Simulation summary

| formula | space group | method | result |
|---|---|---|---|
| Mo-Rh-Pt compound Mo2RhPt | P4/mmm | DFT (PBEsol) | frequency of the lowest Γ-point optical mode (negative values denote imaginary frequencies) 114.0 1/cm; mean linear expansion coefficient α at 300 K 7.034 ppm/K; linear thermal expansion coefficient perpendicular to the c axis at 300 K 7.550 ppm/K; linear thermal expansivity along c at 300 K 6.004 ppm/K; average Grüneisen parameter at 300 K 2.329; constant-pressure heat capacity at 300 K 97.76 J/(mol K) |
| MgGeAs2 | I-42d | PET-OMAD-S (machine-learned potential) | frequency of the lowest Γ-point optical mode (negative values denote imaginary frequencies) 61.40 1/cm; mean linear expansion coefficient α at 300 K 5.669 ppm/K; average Grüneisen parameter at 300 K 0.595; constant-pressure heat capacity at 300 K 92.68 J/(mol K); standard entropy at 298.15 K 133.92 J/(mol K) |
| gallium aluminum nitride (GaAl2N3) | Imm2 | DFT (PBEsol) | frequency of the lowest Γ-point optical mode (negative values denote imaginary frequencies) 211.2 1/cm; direction-averaged optical dielectric constant 4.980; mean linear expansion coefficient α at 300 K 3.304 ppm/K; average Grüneisen parameter at 300 K 0.790; constant-pressure heat capacity at 300 K 96.78 J/(mol K); standard entropy at 298.15 K 74.34 J/(mol K) |
| LaSF | P4/nmm | PET-OMAD-S (machine-learned potential) | frequency of the lowest Γ-point optical mode (negative values denote imaginary frequencies) 74.04 1/cm; mean linear expansion coefficient α at 300 K 8.991 ppm/K; linear thermal expansion coefficient perpendicular to the c axis at 300 K -40.52 ppm/K; linear thermal expansivity along c at 300 K 108 ppm/K; average Grüneisen parameter at 300 K 1.090; constant-pressure heat capacity at 300 K 71.07 J/(mol K) |